Calculated properties

compound  symmetry  method  result
tetragonal Sc2GaSi2  P4/mbm  HISS  unit cell volume (10 atoms) 171.0 Å³
orthorhombic YScSn2  Amm2  r2SCAN meta-GGA  unit cell volume 206.0 Å³; number of atoms in the cell 8
monoclinic TlAgSbTe3  P21/m  r²SCAN+rVV10  unit cell volume (12 atoms) 374.3 Å³; volume per atom 31.19 Å³
antifluorite Ca2Ge  -  r²SCAN+rVV10  unit cell volume 363.1 Å³; number of formula units Z 4
trigonal Hf2ZrC3  P-3m1  PET-OMat-S (machine-learned potential)  unit cell volume 76.21 Å³; number of formula units Z 1
4H-Cu  P63/mmc  DFT (PBE)  unit cell volume (4 atoms) 47.96 Å³
Ga4Al4N7P  Cm  PET-OMat-S (machine-learned potential)  unit cell volume 389.9 Å³; number of atoms in the cell 32
orthorhombic Ni9Cd2B9  Cmcm  r2SCAN meta-GGA  unit cell volume 732.0 Å³; number of atoms in the cell 80
triclinic CuVP2Se6  P1  r²SCAN+rVV10  unit cell volume (Z = 1) 226.7 Å³; volume per atom 22.67 Å³
tetragonal Li2Ti2NiPdGa2  P-4m2  r2SCAN meta-GGA  unit cell volume 106.7 Å³; number of formula units Z 1
trigonal CuIrTeO6  P-31c  r2SCAN meta-GGA  unit cell volume 201.1 Å³; number of atoms in the cell 18
NaCaBi  P-62m  r2SCAN meta-GGA  unit cell volume (Z = 3) 272.9 Å³